Simulation summary

| Compound | Space group | Theory | Magnetic moment per formula unit [μB] |
|---|---|---|---|
| BaCaTaN3 | P21/c, no. 14 | r2SCAN | 0.00 |
| P4N2H4S5 | P1, no. 1 | r²SCAN+D4 | 0.00 |
| BaReF6 | R-3m, no. 166 | PBEsol+SOC | 2.89 |
| ZrPdB | Pnma | r2SCAN | 0.00 |